DFT results

Formula & Space group & Case & Method & Remark & Result \\
\hline
K2Zr(IO3)6 & R-3, #148 & - & r2SCAN & - & hole mass (in the ab plane) 6.3 m_e; hole mass (along c) 2.5 m_e \\
amorphous C37Si32N31 at 2.604 g/cm³ & - & - & r2SCAN+rVV10 & a learned potential made the glass & Cahill-Pohl minimum thermal conductivity at 300 K 1.6 W/(m K); Cahill-Pohl minimum thermal conductivity at high temperature 2.4 W/(m K); longitudinal speed of sound 9.88 km/s; transverse speed of sound 5.80 km/s \\
1T-ZrS2 & P-3m1 & electrons & r2SCAN+SOC & The undoped crystal's own electrons and holes change the coefficient by 10 μV/K or more up to 10¹⁸ per cm³ at 900 K, and the second set's often at heavier doping and lower temperature too. Those values hang on the gap, and on giving electrons and holes the same relaxation time. r2SCAN usually makes a gap too narrow. HSE06 gives these bands a gap of 1.66 eV & Seebeck coefficient at 300 K (doping 1e+18 per cm³) -596 μV/K; Seebeck coefficient at 300 K (doping 1e+19 per cm³) -398 μV/K; Seebeck coefficient at 300 K (doping 1e+20 per cm³) -211 μV/K; Seebeck coefficient at 300 K (doping 1e+21 per cm³) -82 μV/K \\
YCuOSe & P4/nmm, #129 & O-site vacancy & r2SCAN with HSE06 band edges & further charges may be stable & zero phonon line (electron capture at charge +2) 1.47 eV; relaxation energy (electron capture at charge +2) 0.70 eV; mean phonon energy (electron capture at charge +2) 34 meV; lower bound on the Huang Rhys factor (electron capture at charge +2) 20.8; classical barrier to nonradiative capture (electron capture at charge +2) 0.21 eV; emission peak if radiative (electron capture at charge +2) 0.77 eV \\
CsGaGeSeS3 & P1, #1 & - & r2SCAN+D3(BJ)-ATM & - & mean electron mass 0.40 electron masses \\
Pca21 CoAsS(010)/P63mc InN(10-10) heterojunction & - & - & r2SCAN+rVV10 with HSE06 band edges & - & valence offset (film less substrate) 0.50 eV; conduction offset (film less substrate) 1.60 eV \\
K3ErSb2O6 & P-3m1, #164 & - & HSE06 & 4f levels left out & theoretical least direct gap 4.28 eV; theoretical band gap with spin-orbit coupling 3.78 eV; theoretical least direct gap with spin-orbit coupling 4.20 eV \\
Ga2At3 & I41/amd, #141 & (110) in-plane biaxial strain of +0.75% & PET-MAD-S 1.6 (machine-learned potential) & - & energy relative to the unstrained cell 0.315 meV/atom; mean in-plane stress, positive in tension 0.182 GPa \\
Sr2SnI6 & C2/m, #12 & 2D sheet, 1-layer & r2SCAN+D3(BJ) & - & cleavage energy 0.2 J/m² \\
Pb2ZrTiO6 & P4mm & (110) surface & r2SCAN & - & surface energy 0.9 J/m² \\
SrLa12Co6 & Im-3, #204 & - & r2SCAN & - & net moment 0.0 μB per atom \\
Cs2Rb4BiSb & P-6m2 & - & r2SCAN+rVV10 shifted to the HSE06 gap & - & refractive index at long wavelengths 2.72; electronic permittivity 7.41; refractive index at 589 nm 2.71; birefringence at long wavelengths 0.278; birefringence at 589 nm 0.669; onset of direct absorption at 1 per μm 0.57 eV \\
rhombohedral bismuth triiodide & R-3, #148 & I-site vacancy, assuming phase equilibrium with the bulk decomposition products & r2SCAN+rVV10 with HSE06 band edges & further charges may be stable & formation energy with Fermi level in mid gap 1.01 eV \\
RbAgH3 & I4/mmm & - & r2SCAN & - & electronic permittivity by r2SCAN 7.40 \\
Ta2Ni9Zn & P4/mmm, #123 & - & r2SCAN & - & quadrupole coupling size (Zn) 1.17 MHz; highest NQR line (Zn) 0.352 MHz \\
Cu2InGaSe4 & I-4, #82 & - & HSE06+SOC & - & undoped conductivity over relaxation time (600 K) 0.00019 ×10¹⁸ per Ω m s; undoped conductivity over relaxation time (900 K) 0.010 ×10¹⁸ per Ω m s \\
CaFe2F10 & Pc, #7 & - & r2SCAN+U & - & largest spin moment within a sphere 3.20 μB; mean spin splitting in the top 1 eV of filled states 0.002 eV; mean spin splitting in the bottom 1 eV of empty states 0.004 eV; best other order less best altermagnet -0.2 meV per magnetic atom \\
Sr6MgZn2 & Immm, #71 & - & r2SCAN & - & resistivity times mean free path along worst axis 51.5 ×10⁻¹⁶ Ω m²; spin polarisation of current 16 % \\
Ni4Ge3Si & P21/m, #11 & temperature: 600 K & r2SCAN & - & cubic forces at classical thermal displacements percent of harmonic 28; four phonon percent of heat carrying phonons scattering 8; tunnelling percent of conductivity 13 \\
Rb2CdU2Se6 & C2/m, #12 & - & HSE06 & - & theoretical least direct gap 2.27 eV \\
SrYSn4 & I-4m2 & - & SevenNet-0 (machine-learned potential) & doubtful: it relaxed to a cell whose proportions differ from the given one's by over 8%; without LO-TO splitting & top optical phonon 151 cm⁻¹ \\
SrNiCuSi & R3m, #160 & (11-20)-oriented surface, 10.1 Å thick film & optPBE-vdW & - & work function 3.5 eV \\
La3BeSbS7 & P63, #173 & - & r2SCAN & - & volume 24 Å³ per atom \\
Ti2Fe2RhIrAl2 & P-4m2 & (101) surface, ending in 2 Ti over RhIr, from the bulk band edges & HSE06 & - & surface ionization energy 3.3 eV \\